Computed values

## Ba9SrTi10O30 (space group P4)
HSEsol results
clamped-ion dielectric permittivity ε(∞): 5.12

## BiTi2Se6 (space group C2/m)
r²SCAN+rVV10 results
3d-projected local density of states at the Fermi level per eV per titanium atom: 0.17
6s-projected local density of states at the Fermi level per eV per bismuth atom: 0.073
6p-projected local density of states at the Fermi level per eV per bismuth atom: 0.056
4p-projected local density of states at the Fermi level per eV per selenium atom: 0.45

## tetragonal Ga1 Ir4 Sc5 (space group P4/mmm, no. 123)
r2SCAN results
3d-projected local density of states at the Fermi level per eV per scandium atom: 0.19
5d-projected local density of states at the Fermi level per eV per iridium atom: 0.37
4s-projected local density of states at the Fermi level per eV per gallium atom: 0.057
4p-projected local density of states at the Fermi level per eV per gallium atom: 0.22

## rhombohedral Mg1 Sc3 Se8 Y3 (space group R-3m, no. 166)
r2SCAN results
ε″ (interband, 0.5 eV): 6.9
ε″ (interband, 0.75 eV): 2.3
ε″ (interband, 1 eV): 2.9
ε″ (interband, 1.25 eV): 4.3
ε″ (interband, 1.5 eV): 2.9
ε″ (interband, 2 eV): 1.5

## Hf2ZrCo (space group Pnma)
r2SCAN results
ε″ (interband, 3 eV): 15
ε″ (interband, 5 eV): 8.0

## monoclinic Ca1 H2 O2 (space group P21/c, no. 14), CB electrons
r²SCAN + spin-orbit coupling results
absolute Seebeck coefficient S(T = 900 K) at doping level N = 1e+18 cm⁻³: -546 μV K⁻¹
absolute Seebeck coefficient S(T = 900 K) at doping level N = 1e+19 cm⁻³: -349 μV K⁻¹
absolute Seebeck coefficient S(T = 900 K) at doping level N = 1e+20 cm⁻³: -166 μV K⁻¹

## orthorhombic In1 N2 Ta2 (space group Amm2, no. 38)
r2SCAN results
atomic volume: 13.7 Å3/atom

## Fm-3m LiF(100) on I-42d AgAlSe2(101)
r²SCAN+rVV10 with HSE06 band edges results
ΔEv (film relative to the substrate): -5.26 eV
ΔEc (film relative to the substrate): 4.27 eV

## cubic Co1 Fe4 O8 Zn1 (space group F-43m, no. 216)
r²SCAN+U results
μ_Zn: 0.03 Bohr magnetons
μ_Co: -2.44 Bohr magnetons
μ_Fe: 4.01 Bohr magnetons

## rhombohedral Al4 Cu1 Ir2 (space group R-3m, no. 166), biaxially strained by +1% in the (0001) plane
PET-OMAD-S (machine-learned potential) results
atomic volume: 14.7 Å3/atom

## monoclinic Cd2 Hg1 S2 Te1 (space group Cm, no. 8), 3 GPa
Stillinger-Weber (force field) results
atomic volume: 26.3 Å3/atom

## monoclinic Fe1 Li4 O6 Sb1 (space group C2, no. 5)
r²SCAN+U results
average phonon frequency of the Li atoms: 326 cm⁻¹
average phonon frequency of the Fe atoms: 257 cm⁻¹
average phonon frequency of the Sb atoms: 240 cm⁻¹
average phonon frequency of the O atoms: 435 cm⁻¹

## trigonal Ir1 Pt1 Rh1 (space group P3m1, no. 156)
r2SCAN results
4d-projected local density of states at the Fermi level per eV per rhodium atom: 1.50
5d-projected local density of states at the Fermi level per eV per iridium atom: 1.16
5d-projected local density of states at the Fermi level per eV per platinum atom: 1.10

## tetragonal Sc1 Si1 Y1 (space group I4/mmm, no. 139)
r2SCAN results
log-log slope of magnetic moment versus volume: 0.16
bulk modulus: 77.0 GPa

## monoclinic LiNO2·H2O (space group P21/c, no. 14)
HSE06 results
calculated smallest valence-to-conduction band separation at the same k-point: 4.82 eV
calculated Eg (with SOC): 4.80 eV

## rhombohedral In2 Mg3 Ni2 (space group R-3m, no. 166)
MACE-MPA-0 (machine-learned potential) results
heat of formation: -0.17 eV/atom

## Ge3AsP2 (space group C2/m), at 600 K
r²SCAN+rVV10 results
lattice thermal conductivity (kL): 9.2 W/m·K
isotopically pure lattice thermal conductivity: 9.6 W/m·K
lattice thermal conductivity κL for 100 nm grains: 5.4 W/m·K
lattice thermal diffusivity αL: 5.1 mm²/s
CV/V: 1.81 MJ/(m³ K)
anharmonic phonon linewidth as a percentage of phonon frequency (weighted by heat capacity): 0.92

## LiNb2B6 (space group P6/mmm)
r2SCAN results
heat of formation: -0.65 eV/atom

## orthorhombic Ag1 Rb2 S4 Ta1 (space group Fddd, no. 70), CB electrons
HSE06 + spin-orbit coupling results
highest power factor normalised by the relaxation time at 300 K: 13 ×10¹⁰ W/(m K² s)
highest power factor normalised by the relaxation time at 600 K: 14 ×10¹⁰ W/(m K² s)
highest power factor normalised by the relaxation time at 900 K: 14 ×10¹⁰ W/(m K² s)

## hexagonal Re1 Te2 (space group P-6m2, no. 187)
TPSS results
electronic density of states near the Fermi level (within about 0.2 eV): 0.753 states/eV per atom

## orthorhombic Co2 Cr2 Nb3 V1 (space group Cmcm, no. 63)
PET-OMat-S (machine-learned potential) results
atomic volume: 14.1 Å3/atom

## SnHfO3 (space group R3m)
PBEsol results
K0: 131 GPa

## KTlIn2TeSe3 (space group P21), temperature: 300
r²SCAN+rVV10 results
LTC in the direction of easiest heat flow at 300 K from the phonon Boltzmann equation at the r2SCAN level: 0.96 W/m·K
isotopically pure average lattice thermal conductivity at 300 K (r2SCAN, BTE): 0.55 W/m·K
Γ_4ph/Γ_total of heat-carrying phonons at 300 K (r2SCAN, BTE): 26.0 %
phonon mean-free-path at a normalised accumulated thermal conductivity of 0.5 at 300 K (Peierls–Boltzmann equation, r²SCAN): 4.6 nm
phononic thermal conductivity κph parallel to the crystallographic a axis at 300 K from the BTE at the r2SCAN level: 0.33 W/m·K
r2SCAN lattice thermal conductivity κL in the b direction at 300 K from the phonon Boltzmann equation: 0.35 W/m·K

## tetragonal Ag1 As1 Ga2 Se2 (space group I-4m2, no. 119), N_Se
DD-RSH-CAM results
(0/-) CTL above the VBM: 0.38 eV
(0/-) CTL below the CBM: 0.81 eV